Calculated properties

Crystal & Symmetry & Case & Method & Remark & Result \\
\hline
Ti2Ir2GaAl & P-6m2 & - & DFT (r2SCAN) & - & Ti 3d PDOS at E_F (states/eV/Ti atom) 0.56; Ir 5d PDOS at E_F (states/eV/Ir atom) 0.33; Ga 4s PDOS at E_F (states/eV/Ga atom) 0.033; Ga 4p PDOS at E_F (states/eV/Ga atom) 0.16; Al 3p PDOS at E_F (states/eV/Al atom) 0.21 \\
Sr2MnHfSe5 (strontium manganese hafnium selenide) & Cmc21 & - & r²SCAN+rVV10 & - & minimum manganese–selenium bond distance d_min 2.44 Å; minimum hafnium–selenium bond distance d_min 2.62 Å; minimum strontium–selenium bond distance d_min 3.04 Å \\
amorphous Si90Zn10 oxide & - & - & r²SCAN with HSE06's shift & a learned potential made the glass & theoretical Tauc-plot optical bandgap 5.946 eV; refractive index (633 nm) 1.488 \\
intermetallic Y4HfIr5 & P4/mmm & - & DFT (r2SCAN) & - & average Y Bader charge 1.69 e; average Hf Bader charge 1.83 e; average Ir Bader charge -1.72 e \\
EuY2TaO7 (europium yttrium tantalum oxide) & Cmcm & - & DFT (r2SCAN) & - & E_form -3.58 eV atom⁻¹ \\
CuRhF6 (copper rhodium fluoride) & R-3 & - & DFT (r2SCAN) & - & E_form -1.78 eV atom⁻¹ \\
melt-quenched amorphous cobalt-tantalum-iron-boron (72 at.% Co, 11 at.% Ta, 10 at.% Fe and 7 at.% B) & - & - & DFT (r2SCAN) & a learned potential made the glass; this method failed its lab check & vibrational thermal conductivity at 300 K 0.75 W/(m K) \\
ZrAlSi (zirconium aluminum silicide) & Cmcm & - & DFT (r2SCAN) & - & plasma energy ħω_p 4.51 eV; rms electron group velocity at E_F 5.42 ×10⁵ m/s; product of resistivity and mean free path 14.4 ×10⁻¹⁶ Ω m²; lowest plasma frequency ω_p 3.94 eV; maximum plasma energy ħω_p 5.11 eV; electrical resistivity times electron mean free path (ρ·λ) for transport along the best axis 12.1 ×10⁻¹⁶ Ω m² \\
cubic Mo(100) contact to tetragonal CuAlTe2(001) & - & - & r²SCAN+rVV10 with HSE06 band edges & this method failed a lab check: a barrier's change between two metals on one substrate & φ_Bn 1.79 eV; φ_Bp 0.320 eV \\
AuCsSe2S & C2/c & - & r²SCAN+rVV10 & - & minimum selenium–sulfur bond distance d_min 2.26 Å; minimum gold–selenium bond distance d_min 2.42 Å; minimum cesium–selenium bond distance d_min 3.54 Å \\
KAuSe & Cmcm & interstitial H & r²SCAN+rVV10 with HSE06 band edges & - & unpaired-spin count for q = +1 0.00; unpaired-spin count for q = 0 1; unpaired-spin count for q = -1 0.00 \\
SbTeSe & C2/m & - & PET-OMAD-S (machine-learned potential) & - & atomic volume 28.3 Å³ per atom \\
Sc2ZrRu3Ge3 (scandium zirconium ruthenium germanide) & Amm2 & - & DFT (r2SCAN) & - & Sc 3d orbital occupancy per atom 1.9; band center ε_3d − E_F of occupied Sc states -2.25 eV; Zr 4d orbital occupancy per atom 3.0; band center ε_4d − E_F of occupied Zr states -2.63 eV; Ru 4d orbital occupancy per atom 7.4; band center ε_4d − E_F of occupied Ru states -2.46 eV \\
intermetallic FeCoPd2 & P4/mmm & - & DFT (r2SCAN) & - & E_form -0.08 eV atom⁻¹ \\
cubic Pt(100) deposited on trigonal Hf2N2S(01-11), lattice match 3 & - & - & r²SCAN+rVV10 & - & shortest nearest-neighbor distance across the interface 1.99 Å; dipole-induced potential shift at the interface 1.20 eV \\
VMnFe4Si2 (vanadium manganese iron silicide) & R-3m & - & DFT (r2SCAN) & - & Re ε_r at 633 nm wavelength 23; imaginary part of the dielectric function at 633 nm 30 \\
LaCr2CmO6 & Pmc21 & - & r²SCAN+U & - & average atomic basin volume of lanthanum from Bader analysis 17.1 Å3; average atomic basin volume of chromium from Bader analysis 7.4 Å3; mean Bader volume per curium atom 16.2 Å3; average atomic basin volume of oxygen from Bader analysis 11.4 Å3 \\
BiCuSnS4 (bismuth copper tin sulfide) & Imma & - & HSE06 with spin–orbit coupling & - & S_a (undoped, 300 K) -346 uV/K; S_a (undoped, 600 K) -190 uV/K; S_a (undoped, 900 K) -146 uV/K; Seebeck coefficient along b at zero doping and T = 300 K -196 uV/K; Seebeck coefficient along b at zero doping and T = 600 K -85 uV/K; Seebeck coefficient along b at zero doping and T = 900 K -60 uV/K \\
Cu2GaCrO4 (copper gallium chromium oxide) & P-3m1 & - & hybrid DFT (HSE06) & - & clamped-ion dielectric permittivity ε(∞) 5.20; n 2.28; optical anisotropy Δn 0.260; reflectivity below the band gap 0.152; electronic polarizability α_e 12.1 Å³ per formula unit \\
trigonal Ti2O(01-11) contact to orthorhombic AlInN2(100) [wurtzite (11-20)] & - & - & r²SCAN+rVV10 with HSE06 band edges & this method failed a lab check: a barrier's change between two metals on one substrate & φ_Bn 0.37 eV; φ_Bp 2.15 eV \\
intermetallic Y2Ni3 & Immm & - & DFT (r2SCAN) & - & density of states at the Fermi level 0.97 per eV per atom \\
BaMg2PAs & P3m1 & - & DFT (r2SCAN) & - & frequency of the lowest Γ-point optical mode (negative values denote imaginary frequencies) 94.18 cm-1; lattice thermal conductivity at 300 K, averaged over x, y and z 5.512 W/(m K); phonon thermal conductivity κ_ph in the plane normal to c at 300 K 6.003 W/(m K); lattice thermal conductivity κ_L along c at 300 K 4.531 W/(m K); κ_l,avg (300 K, no isotope scattering) 5.593 W/(m K) \\
intermetallic Hf2Ir3Al9 & Cmcm & 193Ir Mössbauer spectrum & DFT (r2SCAN) & - & ⟨δ⟩ relative to Ir metal 0.41 mm/s \\
Ru7B3 (ruthenium boride) & P63mc & - & DFT (r2SCAN) & - & (1/ρ)(dρ/dT) at 300 K 0.38 % per K; ρ(77 K) 19 micro-ohm cm; resistivity of a 8 nm nanowire along the most favorable of the three axes at 300 K 120 micro-ohm cm; current-weighted electron mean free path at 300 K 1.4 nm; Drude scattering time τ at 300 K 4.8 fs; carrier thermal conductivity at 300 K according to the Wiedemann–Franz law 5.3 W/(m K) \\